Crystal; Space group; System; Theory; Remark; Result
Bi2NdO4Br; #123; Se_{Br}, under the most favorable growth conditions for the defect; r2SCAN with HSE06 band edges; -; formation energy with Fermi level in mid gap 0.62 eV
Ca3SeC3; #187; -2.25% uniaxial strain parallel to [0001]; SevenNet-l3i5 (machine-learned potential); without LO-TO splitting; highest zone-center phonon frequency 1758 cm-1
MgAgIn; I4mm; -; r²SCAN; -; "mean Bader basin volume (Mg) 6.8 Å³; mean Bader basin volume (Ag) 26.0 Å³; mean Bader basin volume (In) 27.8 Å³"
PdSbF6; #225; -; r²SCAN; -; states at the Fermi level 0.14 per eV per atom
Mg4Pt3Zn; I4/mmm; -; r²SCAN; -; "field gradient Vzz (Mg) 0.46 ×10²¹ V/m²; field gradient's asymmetry (Mg) 0.07; quadrupole coupling size (Mg) 2.23 MHz; highest NQR line (Mg) 0.668 MHz; field gradient Vzz (Zn) 3.80 ×10²¹ V/m²; field gradient's asymmetry (Zn) 0.00"
HfO2(010) (Pbca) on top of cubic Fe(110); -; -; r2SCAN+rVV10; this method missed its lab check; electronic permittivity of the film along the normal 4.88
Zr11Co4Zn9; Cmmm; -; r²SCAN; -; "magnetisation 0.070 T; spin polarisation at Fermi level 6 %"
AuLaSb2; #129; -; PBEsol + SOC; -; "plasma energy (a) 4.7 eV; plasma energy (c) 1.9 eV"
C16H26NiO2S4; P-1; -; r2SCAN+rVV10; -; "electron mass (at 6° from a) 6.0 m_e; electron mass (at 17° from [111]) 20 m_e"
rhombohedral TiBaO3; -; W_{i}; r2SCAN with HSE06 band edges; further charges may be stable; "unpaired electrons (charge +6) 0.00; unpaired electrons (charge +5) 1; unpaired electrons (charge +4) 0.00; unpaired electrons (charge +3) 1"
YMn3B4O12; #146; -; r2SCAN+U; -; "nearest neighbours (B–O) 1.35 Å; nearest neighbours (Mn–O) 1.91 Å; nearest neighbours (Y–O) 2.29 Å"
Sn_Si substitutional impurity at the PtSi(001)∥Si(001) interface; -; 2D concentration of 0.84×10¹⁴ atoms per cm²; r²SCAN; "an idealized interface; this method failed its lab check"; "segregation energy (from the interior of Si) -0.84 eV; segregation energy (from the interior of PtSi) -1.04 eV; partition energy (inside PtSi less inside Si) 0.20 eV"
film of trigonal MgO2H2(0001) on rhombohedral KPrS2(0001); -; -; r2SCAN+rVV10 with HSE06 band edges; 4f levels left out; "valence offset (film less substrate) -2.90 eV; conduction offset (film less substrate) 0.57 eV"
HgCd4S5; #160; at a pressure of 8 GPa; PET-OMat-S (machine-learned potential); -; lowest optical phonon at the zone centre (negative if imaginary) 16.35 cm⁻¹
Ra2EuNbO6; Fm-3m; -; HSE; -; calculated band gap 3.60 eV
PtIrTi2; #123; -; r²SCAN; -; "electrons per atom (filled shells, Ti 3d) 2.8; band centre from the Fermi level (filled shells, Ti 3d) -2.34 eV; electrons per atom (filled shells, Ir 5d) 8.0; band centre from the Fermi level (filled shells, Ir 5d) -3.29 eV; electrons per atom (filled shells, Pt 5d) 8.8; band centre from the Fermi level (filled shells, Pt 5d) -4.31 eV"
Sn3Ge4C; #156; +1% uniaxial strain parallel to [0001]; PET-OMAD-S (machine-learned potential); without LO-TO splitting; highest zone-center phonon frequency 566 cm-1
Cu3RuSi3; #164; -; r²SCAN; -; "density 6.99 g/cm³; energy above competing phases 194 meV/atom; cohesive energy 4.66 eV/atom; states at Fermi level 0.26 per eV per atom"
Mo3Nb3B4; #38; -; r²SCAN; -; "elastic constant (C44) 221 GPa; elastic constant (C55) 211 GPa; elastic constant (C66) 204 GPa"
NpMnMg2O8; #65; -; r²SCAN; -; "effective density of valence states at 300 K 1.9e+20 per cm³; distance to the next valence band of its spin 0.02 eV; distance to the valence top of the other spin 0.15 eV"
V3Hf2Ge; #194; -; r²SCAN; -; states at Fermi level with spin-orbit coupling 0.50 per eV per atom
Y10CoAl3; P63/mmc; -; r2SCAN+rVV10; -; surface energy of the lowest termination of the easiest face 1.13 J/m²
VPdS2; #160; -; r²SCAN; -; "absorption of a small sphere in water (400 to 700 nm) 11 μm²/μm³; absorption of a small sphere in water (700 to 1350 nm) 4.1 μm²/μm³"
ScLaO3; #167; -; r²SCAN; -; "mean Bader basin volume (La) 18.5 Å³; mean Bader basin volume (Sc) 8.0 Å³; mean Bader basin volume (O) 13.3 Å³"